compound	symmetry	functional	remark	result
monoclinic AgPtF5	C2/c	HSE06 + spin-orbit coupling	-	undoped conductivity over relaxation time (900 K) 0.00026 ×10¹⁸ per Ω m s
cubic Nb3Sb2Te5	I-43m	r2SCAN + spin-orbit coupling	The undoped crystal's own electrons and holes change the coefficient by 10 μV/K or more up to 10¹⁹ per cm³ at 900 K, and the second set's often at heavier doping and lower temperature too. Those values hang on the gap, and on giving electrons and holes the same relaxation time. r2SCAN usually makes a gap too narrow. HSE06 gives these bands a gap of 1.17 eV	undoped conductivity over relaxation time (600 K) 0.00086 ×10¹⁸ per Ω m s; undoped conductivity over relaxation time (900 K) 0.033 ×10¹⁸ per Ω m s
Ag2ZnSnTe3S	Cm	r2SCAN + spin-orbit coupling	The undoped crystal's own electrons and holes change the coefficient by 10 μV/K or more up to 10¹⁹ per cm³ at 300 K, up to 10²⁰ at 600 K and up to 10²⁰ at 900 K, and the second set's often at heavier doping and lower temperature too. Those values, of which some even have their sign reversed, hang on the gap, and on giving electrons and holes the same relaxation time. r2SCAN usually makes a gap too narrow. HSE06 gives these bands a gap of 0.39 eV	undoped conductivity over relaxation time (third, 300 K) 0.24 ×10¹⁸ per Ω m s; undoped conductivity over relaxation time (third, 600 K) 1.2 ×10¹⁸ per Ω m s; undoped conductivity over relaxation time (third, 900 K) 2.7 ×10¹⁸ per Ω m s
Cu2ZnSnSe3S	P1	r2SCAN + spin-orbit coupling	The undoped crystal's own electrons and holes change the coefficient by 10 μV/K or more up to 10¹⁸ per cm³ at 300 K, up to 10¹⁹ at 600 K and up to 10²⁰ at 900 K, and the second set's often at heavier doping and lower temperature too. Those values, of which some even have their sign reversed, hang on the gap, and on giving electrons and holes the same relaxation time. r2SCAN usually makes a gap too narrow. HSE06 gives these bands a gap of 0.86 eV	undoped conductivity over relaxation time (best conducting, 300 K) 0.043 ×10¹⁸ per Ω m s; undoped conductivity over relaxation time (best conducting, 600 K) 0.58 ×10¹⁸ per Ω m s; undoped conductivity over relaxation time (best conducting, 900 K) 1.7 ×10¹⁸ per Ω m s; undoped conductivity over relaxation time (second, 300 K) 0.041 ×10¹⁸ per Ω m s; undoped conductivity over relaxation time (second, 600 K) 0.57 ×10¹⁸ per Ω m s; undoped conductivity over relaxation time (second, 900 K) 1.7 ×10¹⁸ per Ω m s
monoclinic Cu2ZnSnTe2Se2	C2	HSE06 + spin-orbit coupling	-	undoped conductivity over relaxation time (third, 300 K) 4.5e-05 ×10¹⁸ per Ω m s; undoped conductivity over relaxation time (third, 600 K) 0.019 ×10¹⁸ per Ω m s; undoped conductivity over relaxation time (third, 900 K) 0.20 ×10¹⁸ per Ω m s
monoclinic MnP4	Cc	HSE06 + spin-orbit coupling	-	undoped conductivity over relaxation time (900 K) 0.00026 ×10¹⁸ per Ω m s
orthorhombic Zn2GaO2N	Cmc21	r2SCAN + spin-orbit coupling	-	undoped conductivity over relaxation time (a, 900 K) 0.00056 ×10¹⁸ per Ω m s; undoped conductivity over relaxation time (b, 900 K) 0.00057 ×10¹⁸ per Ω m s; undoped conductivity over relaxation time (c, 900 K) 0.00058 ×10¹⁸ per Ω m s
tetragonal Ag2AlBO4	I-4	r2SCAN + spin-orbit coupling	The undoped crystal's own electrons and holes change the coefficient by 10 μV/K or more up to 10¹⁸ per cm³ at 900 K, and the second set's often at heavier doping and lower temperature too. Those values hang on the gap, and on giving electrons and holes the same relaxation time. r2SCAN usually makes a gap too narrow. HSE06 gives these bands a gap of 2.44 eV; The holes are so heavy that they may hop rather than move in bands, which the calculation assumes	undoped conductivity over relaxation time (a, 900 K) 0.0087 ×10¹⁸ per Ω m s; undoped conductivity over relaxation time (c, 900 K) 0.0073 ×10¹⁸ per Ω m s
tetragonal CuAlGeSe4	I-4	HSE06 + spin-orbit coupling	-	undoped conductivity over relaxation time (900 K) 4.8e-05 ×10¹⁸ per Ω m s
B1 TmSb	-	HSE	-	undoped conductivity over relaxation time (300 K) 120 ×10¹⁸ per Ω m s; undoped conductivity over relaxation time (600 K) 120 ×10¹⁸ per Ω m s; undoped conductivity over relaxation time (900 K) 120 ×10¹⁸ per Ω m s
triclinic Ru3Al2Si3	P-1	r2SCAN + spin-orbit coupling	The undoped crystal's own electrons and holes change the coefficient by 10 μV/K or more up to 10¹⁸ per cm³ at 300 K, up to 10¹⁹ at 600 K and up to 10²⁰ at 900 K, and the second set's often at heavier doping and lower temperature too. Those values hang on the gap, and on giving electrons and holes the same relaxation time. HSE06 gives these bands a gap of 0.60 eV	undoped conductivity over relaxation time (best conducting, 300 K) 0.083 ×10¹⁸ per Ω m s; undoped conductivity over relaxation time (best conducting, 600 K) 1.4 ×10¹⁸ per Ω m s; undoped conductivity over relaxation time (best conducting, 900 K) 4.2 ×10¹⁸ per Ω m s; undoped conductivity over relaxation time (second, 300 K) 0.023 ×10¹⁸ per Ω m s; undoped conductivity over relaxation time (second, 600 K) 0.57 ×10¹⁸ per Ω m s; undoped conductivity over relaxation time (second, 900 K) 2.4 ×10¹⁸ per Ω m s
monoclinic InGa2N3	Cc	r2SCAN + spin-orbit coupling	The undoped crystal's own electrons and holes change the coefficient by 10 μV/K or more up to 10¹⁸ per cm³ at 900 K, and the second set's often at heavier doping and lower temperature too. Those values hang on the gap, and on giving electrons and holes the same relaxation time. r2SCAN usually makes a gap too narrow. HSE06 gives these bands a gap of 1.92 eV	undoped conductivity over relaxation time (900 K) 0.0071 ×10¹⁸ per Ω m s
2H-MoSe2	P63/mmc	r2SCAN + spin-orbit coupling	The undoped crystal's own electrons and holes change the coefficient by 10 μV/K or more up to 10¹⁸ per cm³ at 900 K, and the second set's often at heavier doping and lower temperature too. Those values hang on the gap, and on giving electrons and holes the same relaxation time. r2SCAN usually makes a gap too narrow. HSE06 gives these bands a gap of 1.46 eV	undoped conductivity over relaxation time (a, 600 K) 0.00033 ×10¹⁸ per Ω m s; undoped conductivity over relaxation time (a, 900 K) 0.020 ×10¹⁸ per Ω m s; undoped conductivity over relaxation time (c, 600 K) 0.00032 ×10¹⁸ per Ω m s; undoped conductivity over relaxation time (c, 900 K) 0.018 ×10¹⁸ per Ω m s
monoclinic HfTi2Ni3PdAs4	Pm	r2SCAN + spin-orbit coupling	The undoped crystal's own electrons and holes change the coefficient by 10 μV/K or more up to 10²⁰ per cm³ at 300 K, up to 10²¹ at 600 K and up to 10²¹ at 900 K, and the second set's often at heavier doping and lower temperature too. Those values, of which some even have their sign reversed, hang on the overlap, and on giving electrons and holes the same relaxation time. r2SCAN can close a real gap. HSE06 gives these bands no gap	undoped conductivity over relaxation time (third, 300 K) 7.3 ×10¹⁸ per Ω m s; undoped conductivity over relaxation time (third, 600 K) 9.8 ×10¹⁸ per Ω m s; undoped conductivity over relaxation time (third, 900 K) 11 ×10¹⁸ per Ω m s
δ-Y2S3	P21/m	r2SCAN + spin-orbit coupling	-	undoped conductivity over relaxation time (900 K) 3.4e-05 ×10¹⁸ per Ω m s
orthorhombic Ag2SnTe3	Cmc21	HSE06 + spin-orbit coupling	-	undoped conductivity over relaxation time (300 K) 0.00059 ×10¹⁸ per Ω m s; undoped conductivity over relaxation time (600 K) 0.060 ×10¹⁸ per Ω m s; undoped conductivity over relaxation time (900 K) 0.33 ×10¹⁸ per Ω m s